Simulation summary

Within r2SCAN, CaPd2SiAs [No. 107] is found to have a small-sphere absorption in water over the 400–700 nm range of 20 μm²/μm³ and a small-sphere absorption in water over the 700–1350 nm range of 7.0 μm²/μm³.
Li15CuTa16O48 [No. 2] was studied in r2SCANh, where its formation energy per atom equals -2.82 eV atom⁻¹.
LaMgAu4Ga2 [No. 166] was studied in r2SCAN, where its Im ε_inter at ħω = 0.5 eV equals 85, its Im ε_inter at ħω = 0.75 eV equals 63, its Im ε_inter at ħω = 1 eV equals 53, its Im ε_inter at ħω = 1.25 eV equals 35, its Im ε_inter at ħω = 1.5 eV equals 21 and its Im ε_inter at ħω = 2 eV equals 15.
Within r2SCAN, Li3CrMo2O6 [No. 12] (remark: not the ground state; doubtful) is found to have a V/N of 9.1 A^3/atom.
Ni4PdIn [No. 216] was studied in r2SCAN, where its electronic density of states at the Fermi level N(EF) equals 0.74 per eV per atom.
Ti3Al(0001) on top of Ta3N5(110) was studied in r2SCAN+rVV10 (remark: this method failed a lab check: work of separation), where its ideal work of separation equals 3.34 J m⁻².
Ba3Co10O17 [No. 166] was studied in r2SCAN+U, where its root-mean-square displacement of Ba along one axis at 0 K equals 0.037 Å, its root-mean-square displacement of Co along one axis at 0 K equals 0.036 Å and its root-mean-square displacement of O along one axis at 0 K equals 0.055 Å.
Within SOGGA, VCrO2 [No. 166] (remark: not the ground state) is found to have a total magnetic moment per atom of 0.74 μB/atom.
CoV2O6 [No. 14] was studied in r2SCAN+U shifted to the HSE06 gap, where its n (E ∥ b, λ = 589 nm) equals 2.61, its n(589 nm) at 16° from the a axis equals 3.03 and its refractive index at 44° from [001] at a wavelength of 589 nm equals 3.10.
In experiments on ZnS (F-43m), the linear thermal expansion coefficient is 6.7 10⁻⁶/K (cubic). Within r2SCAN, zinc-blende ZnS [F-43m] is found to have a mean αL (100 K) of 2.3 ×10⁻⁶ K⁻¹, a mean αL (200 K) of 5.9 ×10⁻⁶ K⁻¹, a mean αL (300 K) of 7.1 ×10⁻⁶ K⁻¹, a mean αL (400 K) of 7.6 ×10⁻⁶ K⁻¹, a mean αL (500 K) of 7.9 ×10⁻⁶ K⁻¹ and a mean αL (700 K) of 8.1 ×10⁻⁶ K⁻¹.
Within r2SCAN+rVV10, C2H12F6N2Si [No. 15] is found to have an electron effective mass m* of 1.00 m_0.
Measurements on Dy2O3 (Ia-3) find a formation enthalpy of -445.8 kcal/mol (298 K, combustion calorimetry). Dy2O3 [Ia-3] was studied in revPBE, where its formation energy per atom equals -3.42 eV atom⁻¹.